Crystal; Symmetry; Method; Result
A15 V3Ga; -; BEEF-vdW; "cell volume V 110.0 Å³; number of atoms in the cell 8"
orthorhombic Cs2SeS; Imm2, No. 44; r2SCAN+rVV10; "cell volume V 354.9 Å³; number of atoms in the cell 8"
tetragonal Rb2VF2Br4; I4/mmm, No. 139; DFT (PBEsol); cell volume V (Z = 2) 518.6 Å³
orthorhombic Pt3Cd3Al2; Pmm2, No. 25; DFT (PBEsol); cell volume V (Z = 1) 131.1 Å³